First-principles data

orthorhombic Sr3AlAs3 [Cmce, orthorhombic], carbon atom occupying an arsenic lattice site, site 8f at 0 0.21 0.4 / r2SCAN+rVV10 with HSE06 band edges / zero phonon line (electron capture at charge 0): 1.14 eV / relaxation energy (electron capture at charge 0): 0.37 eV / mean phonon energy (electron capture at charge 0): 32 meV / lower bound on the Huang Rhys factor (electron capture at charge 0): 11.5 / classical barrier to nonradiative capture (electron capture at charge 0): 0.40 eV / emission peak if radiative (electron capture at charge 0): 0.77 eV
Ag2Al2Se3S [C2], S vacancy / r2SCAN with HSE06 band edges / zero phonon line (hole capture at charge -1): 2.23 eV / relaxation energy (hole capture at charge -1): 0.34 eV / mean phonon energy (hole capture at charge -1): 24 meV / lower bound on the Huang Rhys factor (hole capture at charge -1): 14.3 / classical barrier to nonradiative capture (hole capture at charge -1): 2.62 eV / emission peak if radiative (hole capture at charge -1): 1.89 eV
Ag2HfF6 [P-62m], O on F's site, site 3f at 0.23 0 0 / r2SCAN with HSE06 band edges (remark: further charges may be stable) / zero phonon line (electron capture at charge 0): 2.36 eV / relaxation energy (electron capture at charge 0): 1.22 eV / mean phonon energy (electron capture at charge 0): 44 meV / lower bound on the Huang Rhys factor (electron capture at charge 0): 27.7 / emission peak if radiative (electron capture at charge 0): 1.14 eV
monoclinic Sr2V2O7 [C2/m, monoclinic], silicon atom occupying a vanadium lattice site / r2SCAN with HSE06 band edges (remark: further charges may be stable) / zero phonon line (electron capture at charge 0): 3.15 eV / relaxation energy (electron capture at charge 0): 0.92 eV / mean phonon energy (electron capture at charge 0): 61 meV / lower bound on the Huang Rhys factor (electron capture at charge 0): 15.0 / emission peak if radiative (electron capture at charge 0): 2.23 eV
hexagonal Sn5W8O22 [P63/m, hexagonal], oxygen vacancy, site 2a at 0 0 0.25 / r2SCAN with HSE06 band edges / zero phonon line (electron capture at charge +2): 1.31 eV / relaxation energy (electron capture at charge +2): 0.57 eV / mean phonon energy (electron capture at charge +2): 23 meV / classical barrier to nonradiative capture (electron capture at charge +2): 0.25 eV / emission peak if radiative (electron capture at charge +2): 0.75 eV / emission width at 300 K (electron capture at charge +2): 0.42 eV
alpha-PtO2 [P63mc, hexagonal], nitrogen atom occupying an oxygen lattice site, site 2b at 1/3 2/3 0.39 / r2SCAN+rVV10 with HSE06 band edges / zero phonon line (hole capture at charge -1): 1.90 eV / relaxation energy (hole capture at charge -1): 0.31 eV / mean phonon energy (hole capture at charge -1): 62 meV / lower bound on the Huang Rhys factor (hole capture at charge -1): 5.1 / classical barrier to nonradiative capture (hole capture at charge -1): 1.99 eV / emission peak if radiative (hole capture at charge -1): 1.58 eV
bixbyite In2O3 [Ia-3], Fe on In's site, site 8a at 0 0 0 / HSE (remark: further charges may be stable) / zero phonon line (electron capture at charge +1): 2.02 eV / relaxation energy (electron capture at charge +1): 0.99 eV / mean phonon energy (electron capture at charge +1): 68 meV / lower bound on the Huang Rhys factor (electron capture at charge +1): 14.5 / classical barrier to nonradiative capture (electron capture at charge +1): 0.27 eV / emission peak if radiative (electron capture at charge +1): 1.03 eV
monoclinic BaAsSe3 [P21/c, monoclinic], bromine atom occupying a selenium lattice site, site 4e at 0.13 0.19 0.95 / r2SCAN+rVV10 with HSE06 band edges (remark: further charges may be stable) / zero phonon line (electron capture at charge +1): 1.23 eV / relaxation energy (electron capture at charge +1): 0.66 eV / mean phonon energy (electron capture at charge +1): 14 meV / lower bound on the Huang Rhys factor (electron capture at charge +1): 47.4 / classical barrier to nonradiative capture (electron capture at charge +1): 0.12 eV / emission peak if radiative (electron capture at charge +1): 0.57 eV
trigonal BaAg2MgV2O8 [P-3, trigonal], oxygen vacancy, site 6g at 0.09 0.33 0.68 / r2SCAN with HSE06 band edges / zero phonon line (hole capture at charge +1): 2.38 eV / relaxation energy (hole capture at charge +1): 0.91 eV / mean phonon energy (hole capture at charge +1): 59 meV / lower bound on the Huang Rhys factor (hole capture at charge +1): 15.6 / classical barrier to nonradiative capture (hole capture at charge +1): 0.59 eV / emission peak if radiative (hole capture at charge +1): 1.47 eV
orthorhombic BaZn2O3 [Immm, orthorhombic], zinc antisite on the barium site / r2SCAN with HSE06 band edges (remark: further charges may be stable) / zero phonon line (hole capture at charge -2): 2.75 eV / relaxation energy (hole capture at charge -2): 1.43 eV / mean phonon energy (hole capture at charge -2): 24 meV / lower bound on the Huang Rhys factor (hole capture at charge -2): 60.6 / classical barrier to nonradiative capture (hole capture at charge -2): 0.31 eV / emission peak if radiative (hole capture at charge -2): 1.33 eV
triclinic Lu2Ge2O7 [P-1, triclinic], germanium vacancy, site 2i at 0.3 0.33 0.73 / r2SCAN with HSE06 band edges (remark: further charges may be stable) / zero phonon line (electron capture at charge 0): 2.73 eV / classical barrier to nonradiative capture (electron capture at charge 0): 0.01 eV
tetragonal PbTiO3, molybdenum interstitial / r2SCAN with HSE06 band edges (remark: further charges may be stable) / zero phonon line (hole capture at charge +3): 1.91 eV / mean phonon energy (hole capture at charge +3): 79 meV / emission width at 300 K (hole capture at charge +3): 0.53 eV
LiTiF5 [C2/c], F vacancy, site 8f at 0.03 0.26 0.46 / r2SCAN with HSE06 band edges (remark: further charges may be stable; Its formation energy is below zero at every Fermi level, so either the crystal takes up this defect in bulk, or a competing phase that would limit it isn't listed) / zero phonon line (hole capture at charge 0): 3.75 eV / relaxation energy (hole capture at charge 0): 1.62 eV / mean phonon energy (hole capture at charge 0): 73 meV / lower bound on the Huang Rhys factor (hole capture at charge 0): 22.3 / classical barrier to nonradiative capture (hole capture at charge 0): 0.70 eV / emission peak if radiative (hole capture at charge 0): 2.13 eV
Bi2W2O9 [Pbcn], interstitial O / r2SCAN with HSE06 band edges (remark: further charges may be stable) / zero phonon line (hole capture at charge -2): 2.02 eV / relaxation energy (hole capture at charge -2): 1.13 eV / mean phonon energy (hole capture at charge -2): 47 meV / lower bound on the Huang Rhys factor (hole capture at charge -2): 24.3 / classical barrier to nonradiative capture (hole capture at charge -2): 0.17 eV / emission peak if radiative (hole capture at charge -2): 0.88 eV
La3CuGeS7 [P63], Ge on La's site / r2SCAN with HSE06 band edges / zero phonon line (electron capture at charge 0): 2.06 eV / relaxation energy (electron capture at charge 0): 0.36 eV / mean phonon energy (electron capture at charge 0): 22 meV / lower bound on the Huang Rhys factor (electron capture at charge 0): 16.1 / classical barrier to nonradiative capture (electron capture at charge 0): 2.01 eV / emission peak if radiative (electron capture at charge 0): 1.70 eV
Ca2ZrTiSi2O10 [P-1], Nb on Zr's site / r2SCAN with HSE06 band edges (remark: further charges may be stable) / zero phonon line (hole capture at charge 0): 4.12 eV / relaxation energy (hole capture at charge 0): 0.76 eV / mean phonon energy (hole capture at charge 0): 97 meV / emission peak if radiative (hole capture at charge 0): 3.37 eV